First-principles data

Q: What does DFT (r2SCAN) give for chromium interstitial migration in YOF (space group R$\bar{3}$m) (rhombohedral, triply positive, unpaired electrons: 3) (remark: r2SCAN's barrier changed by +0.56 eV from the smaller supercell to the larger, so it may not be converged in the cell's size; In r2SCAN the search met a form with two or more host atoms on other elements' sites, 2.6 eV under the path's top)?
A: The migration barrier (within the (0 0 1) plane) is 3.35 eV and the upper bound on the migration barrier (in all three dimensions) is 4.20 eV.

Task: estimate the hybrid DFT (HSE06) result for Mo migration by the interstitial mechanism in Ga2O3 (space group C2/m) (β-phase, charge +4, unpaired electrons: 2) (remark: r2SCAN's barrier changed by +0.31 eV from the smaller supercell to the larger, so it may not be converged in the cell's size; In r2SCAN a form with the displaced host atom further from the guest, or the host further rearranged, lies up to 0.3 eV below the lowest compact form).
Answer: migration barrier (along [0 0 1]) 1.36 eV

Q: What does DFT (r2SCAN) give for zinc interstitial migration in Al$_2$O$_3$ (θ-phase, net charge 0) (remark: this method missed its lab check)?
A: The migration barrier (along [0 1 0]) is 0.48 eV.

Task: estimate the RPA+ on HSE06's orbitals result for sulfur interstitial migration in Si (diamond-cubic, net charge 0).
Answer: migration barrier (in all three dimensions) 1.57 eV

Q: What does RPA+ on r2SCAN's orbitals give for iron interstitial migration in In$_2$O$_3$ (bixbyite, doubly positive, unpaired electrons: 4) (remark: this method missed its lab check)?
A: The migration barrier (in all three dimensions) is 0.61 eV.

Task: estimate the RPA+ on r2SCAN's orbitals result for carbon interstitial migration in TiO$_2$ (anatase, net charge +4) (remark: this method missed its lab check).
Answer: migration barrier (in all three dimensions) 1.41 eV

Q: What does CCSD(T) embedded in RPA+ give for tungsten interstitial migration in SiC (3C, singly positive, unpaired electrons: 1) (remark: HSE06's own value at that k-point differs by 0.38 eV from that with the cell's usual sampling, so the defect's levels disperse or its state differs; The program warned of embedding_orbital_count_uncertain; this method missed its lab check)?
A: The migration barrier (in all three dimensions) is 1.65 eV.

Task: estimate the hybrid DFT (HSE06) result for diffusion of hafnium-site magnesium via hafnium vacancies in HfO$_2$ (polar orthorhombic, net charge -6) (remark: The guest and the vacancy have formal charges of one sign, so they may repel, and be kept together only by the definition; this method missed its lab check).
Answer: migration barrier (along [0 0 1]) 2.45 eV